Crystal & Space group & System & Theory & Remark & Result \\
\hline
SrV4O10 & P-1 & - & r2SCAN+U & - & C$_V$,m at 50 K 36 J/(mol K); C$_V$,m at 100 K 108 J/(mol K); C$_V$,m at 200 K 214 J/(mol K); C$_V$,m at 298 K 273 J/(mol K); C$_V$,m at 600 K 340 J/(mol K); C$_V$,m at 1000 K 362 J/(mol K) \\
Cu6RhF12 & R-3 & - & r2SCAN+U & - & energy above the convex hull 138 meV/atom; Fermi-level density of states 0.43 per eV per atom; unenhanced Sommerfeld coefficient γ 19.2 mJ/(mol K²); density 5.31 g/cm3 \\
trigonal Hf$_5$TaNbC$_3$ (hafnium tantalum niobium carbide) & P3m1 & - & PBEsol+DMFT & - & Sommerfeld coefficient γ 16.95 mJ/(mol K²) \\
hexagonal Sc-Rh-Al-Sn compound Sc$_3$RhAl$_3$Sn$_2$ & P$\bar{6}$2m & - & DFT-r2SCAN & - & energy above the convex hull 35 meV/atom; cohesive energy of the solid 4.63 eV/atom; Fermi-level density of states 0.30 per eV per atom; unenhanced Sommerfeld coefficient γ 6.39 mJ/(mol K²); density 5.28 g/cm3; ΔH$_f$ (incl. SOC) -0.760 eV/atom \\
monoclinic Rb$_2$Cu$_2$ScS$_4$ (rubidium copper scandium sulfide) & C2/m & - & DFT-r2SCAN & - & energy above the convex hull 4 meV/atom; cohesive energy of the solid 4.06 eV/atom; Fermi-level density of states 0.33 per eV per atom; unenhanced Sommerfeld coefficient γ 7.02 mJ/(mol K²); density 3.96 g/cm3 \\
tetragonal Ti-Co-Cu compound Ti$_4$CoCu & P4/mmm & lattice parameters set to Ti$_4$CoAg values & PBEsol+DMFT & - & Sommerfeld coefficient γ 15.048 mJ/(mol K²) \\
amorphous La62Hf38 oxide & - & - & r2SCAN+rVV10 & a learned potential made the glass & vibrational entropy at room temperature 2.93 k_B per atom; phonon zero-point energy 55.3 meV/atom \\
CaPd9In2 & P4/mmm & - & DFT-r2SCAN & - & energy above the convex hull 42 meV/atom; cohesive energy of the solid 4.13 eV/atom; Fermi-level density of states 0.73 per eV per atom; unenhanced Sommerfeld coefficient γ 20.5 mJ/(mol K²); density 10.38 g/cm3 \\